Computed values

Bi₄Ca₂LaPa in P2/m, no. 10
functional: r2SCAN+SOC
spin splitting of the valence band: 0.00 meV
spin-splitting parameter α of the valence band: 0.00 eV Å
spin splitting of the conduction band: 0.00 meV
conduction band spin splitting parameter αc: 0.00 eV Å

CrMnTe₄ in P2/m, no. 10
functional: r2SCAN+rVV10
logarithmic volume derivative of the magnetic moment: 0.53
bulk modulus (K): 35.4 GPa

Ba₃OP₂ in Pbam, no. 55
functional: r2SCAN+rVV10
bulk modulus (K): 42.4 GPa

CeYTh2Se4 in P2/m
functional: HSE06 hybrid DFT
calculated energy band gap: 0.00 eV

SbBr3 in P-1
functional: rVV10
d_max from Br to its first coordination shell: 2.965 angstrom

BrC₃N in P2₁/m, no. 11
functional: rVV10
remark: doubtful: it relaxed to a cell whose proportions differ from the given one's by over 8%
frequency of the lowest Γ-point optical mode (negative values denote imaginary frequencies): 39.85 cm-1

Ta(110)/MoO₂(010) stack
functional: r2SCAN+rVV10
remark: this method failed its lab check
work of interfacial separation per unit area: 3.82 J/m2
effective work of adhesion min(W_sep, 2γ_metal): 3.82 J/m2
wetting angle: 70 deg

tetragonal zinc fluoride, Nd-for-Zn substitution
functional: HSE06 hybrid DFT
remark: 4f levels left out
transition level ε(1+/0) measured from the VBM: 6.04 eV
donor ionization energy (1+/0): 0.11 eV

Cs₂F₆GdRb in P2₁/c, no. 14, 155Gd Mössbauer parameters
functional: r2SCAN meta-GGA
Gd Mössbauer isomer shift with respect to a source in SmPd₃: 0.54 mm/s
Gd Mössbauer quadrupole coupling constant e²qQ: 0.85 mm/s
principal component of the electric field gradient at the gadolinium site: 1.92 ×10²¹ V/m²
asymmetry parameter of the electric field gradient at Gd: 0.32

scheelite-type dysprosium niobate, native O interstitial
functional: r2SCAN with HSE06 band edges
remark: 4f levels left out
transition level ε(2+/1+) measured from the VBM: 0.83 eV
transition level ε(2+/1+) measured down from the CBM: 4.63 eV
transition level ε(1+/0) measured from the VBM: 0.93 eV
donor ionization energy (1+/0): 4.53 eV
transition level ε(0/2−) measured from the VBM: 2.54 eV
transition level ε(0/2−) measured down from the CBM: 2.92 eV

Cr₂CuPd₉ in P4/mmm, no. 123
functional: r2SCAN meta-GGA
largest local spin moment inside an integration sphere: 3.38 μ_B

Bi3BO6 in Pnma
functional: r2SCAN meta-GGA
Bader partial charge averaged over Bi sites: 1.93 e
Bader partial charge averaged over B sites: 2.41 e
Bader partial charge averaged over O sites: -1.37 e